{"formula": "monoclinic Cl4HgSnTl2", "sg": "C2/m", "xc": "r2SCAN+rVV10", "electric field gradient V_zz at Tl [×10²¹ V/m²]": 4.85, "electric field gradient V_zz at Sn [×10²¹ V/m²]": 3.89, "η_Q(Sn)": 0.92}
{"formula": "Ti3Be gate electrode on a-SiO2", "xc": "r2SCAN with HSE06 band edges", "remark": "a learned potential made the glass; doubtful", "hole Schottky barrier [eV]": 5.57}
{"formula": "trigonal yttrium oxyselenide (Y2O2Se)", "sg": "P-3m1", "xc": "a thermal average over PBEsol's bands (fitted to HSE06's, with spin-orbit coupling)", "conductivity effective mass of holes from the HSE06 band structure [m0]": 0.694}
{"formula": "NaLi4Sc6Cr3O6(CO3)10", "sg": "P-1", "xc": "HSE06", "computed minimum vertical gap between the valence and conduction bands [eV]": 4.53}
{"formula": "cubic IrPaSn", "sg": "F-43m", "xc": "r2SCAN", "mean atomic volume [Å³ per atom]": 23.9}
{"formula": "monoclinic Cu2Li2PaTe4", "sg": "C2/m", "xc": "r2SCAN+rVV10", "m*_DOS,h [m0]": 1.6, "hole effective density of states (Nv) at 300 K [cm^-3]": 4.9e+19, "E(VB) − E(VB−1) in the spin channel of the valence-band maximum [eV]": 0.30}
{"formula": "K2Zn(SeO3)2", "sg": "R-3m", "case": "at 300 K", "xc": "r2SCAN", "median mean free path (MFP) of heat-conducting phonons [nm]": 4.5, "median group velocity v_g of the heat carriers [km s⁻¹]": 2.5, "median lifetime of heat-carrying phonons [ps]": 1.8}
{"formula": "orthorhombic Cu9La3Zn2", "sg": "Immm", "xc": "r2SCAN", "electric field gradient V_zz at Zn [×10²¹ V/m²]": 4.40, "η_Q(Zn)": 0.20, "Zn quadrupolar coupling magnitude [MHz]": 13.0, "highest-frequency Zn NQR line [MHz]": 3.87}